DFT results

DFT-r2SCAN run on ordered In1.5Ga0.5O3 [No. 36] (remark: signs depend on the cell's orientation) finished: NLO coefficient d33 = -2.07 pm/V, NLO coefficient d31 = 1.40 pm/V, NLO coefficient d32 = 1.11 pm/V
r²SCAN shifted to the HSE06 gap run on La2O21S6 [No. 2] finished: photon energy at which the direct absorption coefficient reaches 1 μm⁻¹ = 7.35 eV, computed offset of the absorption onset above the band gap = 0.01 eV, photon energy at which the direct absorption coefficient reaches 10 μm⁻¹ = 7.85 eV, linear absorption coefficient (direct transitions, 589 nm) = 0.00 per μm, maximum theoretical PV efficiency for a 0.5-micrometer-thick absorber (direct absorption only) = 0.0 %
DFT-r2SCAN run on LiGaSe2 (lithium selenogallate) [No. 33], (120) surface finished: E_surf = 0.43 J m-2
r²SCAN+rVV10 run on Bi3Ni [No. 204] finished: real part of the dielectric function at 633 nm = -7.6, imaginary relative permittivity (2nk) at 633 nm = 24
DFT-HSE06 run on CuK3O2 [No. 72] finished: computed Eg = 2.96 eV
DFT-r2SCAN run on In2Pd3Sc2 [No. 166] finished: unscreened Drude plasma energy = 3.31 eV, minimum unscreened plasma energy over polarizations = 2.84 eV, energy of the lowest-lying plasmon = 10.84 eV, −ε′/ε″ (633 nm) = 0.16, opaque-surface solar absorptance α_sol = 45 %, visible light transmittance of a 10 nm film = 28 %
r²SCAN+rVV10 with HSE06 band edges run on orthorhombic Co2Si(001)/orthorhombic Cu3AsS4(010) (remark: this method failed a lab check: a barrier's change between two metals on one substrate) finished: electron barrier height = 0.485 eV, hole barrier height = 0.484 eV
DFT-r2SCAN run on RhSi3Ti3 [No. 63] finished: real part of the dielectric function at 633 nm = 0.00, imaginary relative permittivity (2nk) at 633 nm = 20
DFT-r2SCAN run on La2O4 [No. 12] finished: ε∞ (r2SCAN) = 4.09
DFT-r2SCAN run on CuF8Sr2 [No. 12] finished: 4d-projected local density of states at the Fermi level per eV per strontium atom = 0.002, 3d-projected local density of states at the Fermi level per eV per copper atom = 0.40, 2p-projected local density of states at the Fermi level per eV per fluorine atom = 0.088
rVV10 run on STe5Zr3 [No. 156] finished: second-order elastic constant C33 = 40.77 GPa, second-order elastic constant C44 = 12.75 GPa, polycrystalline Poisson's ratio ν (Hill average) = 0.247
DFT-r2SCAN run on CaZn2 [No. 194], isolated Sn solute atom (remark: it replaces Zn; with a chemical potential of -0.34 eV for the replaced atom) finished: solution enthalpy referenced to the pure solute element = -0.93 eV
r²SCAN+U run on h-thulium manganite finished: effective density of states for holes at T = 300 K = 3.1e+20 cm⁻³, VB1–VB2 splitting in the spin channel of the VBM = 0.00 eV, depth of the opposite-spin valence-band top below the VBM = 0.49 eV
DFT-r2SCAN run on Pr2Pd2Pb [P4/mbm] finished: interband imaginary permittivity ε″ at 0.5 eV = 75, interband imaginary permittivity ε″ at 0.75 eV = 38, interband imaginary permittivity ε″ at 1 eV = 31, interband imaginary permittivity ε″ at 1.25 eV = 21, interband imaginary permittivity ε″ at 1.5 eV = 21, interband imaginary permittivity ε″ at 2 eV = 15
r²SCAN with HSE06 band edges run on TaAl3 on ZnS(110) (remark: this method failed its lab check) finished: electron barrier height = 1.08 eV, hole barrier height = 2.28 eV
DFT-PBEsol run on Na2PS4Tl [No. 121], (100) surface, 10.6 Å film finished: surface electron affinity χ = 3.10 eV
vdW-DF run on Ca4Co3Ir3Pb2 [R-3m], +3% biaxial strain in the (0001) plane finished: N(E) within ~0.4 eV of EF = 0.989 states/eV per atom, DOS spin polarization near EF = -41.49 %, maximum local spin moment = 1.394 μ_B
DFT-r2SCAN run on Ag2F5Pd [No. 15] finished: net spin moment = 0.00 μB/atom
DFT-r2SCAN run on Ir2NW3 [No. 213] finished: formation energy per atom = -0.24 eV/atom
DFT (LDA) run on MgHg2SSe2 [Cmc21] finished: harmonic average of the effective mass of holes over crystal directions = 0.175 m₀
DFT-r2SCAN run on scheelite holmium vanadate finished: formation energy per atom = -3.30 eV/atom
DFT-r2SCAN run on InO3Sc [No. 194], at 600 K finished: frequency ω at which the normalized cumulative κL reaches 50% = 102 1/cm, frequency ω at which the normalized cumulative κL reaches 90% = 311 1/cm
r²SCAN+U run on Ba2MnNbO6 [No. 62] finished: a-axis hole effective mass = 0.98 m₀, effective hole mass along the crystallographic c axis = 1.2 m₀, hole effective mass along [010] = 1.5 m₀
DFT-r2SCAN run on Hf3Ag2 [I4/mmm] finished: reflectivity for light of wavelength 450 nm = 51 %, reflectivity for light of wavelength 550 nm = 54 %, reflectivity for light of wavelength 633 nm = 57 %, reflectivity for light of wavelength 650 nm = 56 %